First-principles data

Within r2SCAN+D4, Sb3AsTe2 (space group P3m1) is found to have a unit-cell volume (Z = 3) of 545.2 Å³.